DFT results

Formula & Space group & Functional & Color coordinate L* & a* & b* & CIELAB chroma \\
\hline
Ti-Ta-Nb compound Ti$_{3}$Ta$_{2}$Nb$_{7}$ & Immm & DFT (r2SCAN) & 76 & 5 & 1 & 5 \\
La-Mg compound La$_{2}$Mg$_{5}$ & Ibam & DFT (r2SCAN) & 83 & 1 & 2 & 2 \\
TiNiGe & Pnma & DFT (r2SCAN) & 78 & -2 & 3 & 4 \\
Ba$_{2}$GeSi$_{3}$Zn$_{4}$ & P$\bar{4}$m2 & DFT (r2SCAN) & 76 & -1 & -5 & 5 \\
La-In-Al compound La$_{2}$InAl$_{2}$ & P4/mbm & DFT (r2SCAN) & 82 & 2 & 2 & 3 \\
CSi$_{2}$V$_{4}$ & Pbam & DFT (r2SCAN) & 79 & 0.00 & 4 & 4 \\
La4Au3Sb8 & P-4m2 & r2SCAN+rVV10 & 76 & -3 & 0.00 & 3 \\
Zn-Ga-Sn compound Zn$_{2}$Ga$_{8}$Sn & Cmmm & DFT (r2SCAN) & 90 & 0.00 & 2 & 2 \\
LiTlTeSe3 & Cmcm & r2SCAN+rVV10 & 79 & -3 & 6 & 6 \\
Ca-Sn compound Ca$_{5}$Sn$_{4}$ & C2/m & DFT (r2SCAN) & 76 & -1 & -1 & 2 \\
B$_{5}$GeNi$_{12}$ & Immm & DFT (r2SCAN) & 81 & -1 & 4 & 4 \\
B2 YbZn & Pm-3m & DFT (r2SCAN) & 76 & 6 & 2 & 6 \\
Hf5CuSn3 & P63/mcm & DFT (r2SCAN) & 74 & -2 & 1 & 2 \\
MgZr2Pt9 & P4/mmm & DFT (r2SCAN) & 82 & 1 & -3 & 3 \\
Y-Sc-Mg compound Y$_{2}$ScMg & Imm2 & DFT (r2SCAN) & 80 & 0.00 & 3 & 3 \\
CrFe2GaC & P4/mmm & DFT (r2SCAN) & 74 & 2 & 4 & 4 \\
lanthanum platinum gallium silicide La$_{2}$Pt$_{6}$GaSi & Pmmn & DFT (r2SCAN) & 78 & -1 & 4 & 4 \\
BNNiSc & P4/nmm & DFT (r2SCAN) & 64 & -1 & -4 & 4 \\
Hf-Ti-Pd compound HfTiPd$_{2}$ & P4/mmm & DFT (r2SCAN) & 78 & 2 & 19 & 19 \\
Ir-Al compound IrAl$_{3}$ & P6$_{3}$/mmc & DFT (r2SCAN) & 68 & 0.00 & 0.00 & 0.00 \\
hafnium titanium niobium nitride HfTi$_{2}$NbN$_{4}$ & P2/m & DFT (r2SCAN) & 92 & -4 & 23 & 23 \\
Ag-Zn-Ga compound Ag$_{4}$ZnGa$_{7}$ & P$\bar{3}$m1 & DFT (r2SCAN) & 92 & 0.00 & 1 & 1 \\
YZrZn10 & Pmmm & DFT (r2SCAN) & 77 & -1 & -1 & 1 \\
gold tin antimonide AuSn$_{3}$Sb$_{2}$ & Immm & r2SCAN+rVV10 & 92 & 0.00 & 0.00 & 0.00 \\